Simulation summary

r2SCAN+rVV10 gives corundum-type gallia(112̄0) (thickness t = 5.0 Å) a specific surface energy of 1.85 J/m².
r2SCAN gives orthorhombic Sc₃ZrSn₂ intermetallic in Cmmm, No. 65 a CIE 1976 lightness of 75, a CIELAB a* (+ red, − green) of 2, a CIE b* of 5 and a C*_ab of 5.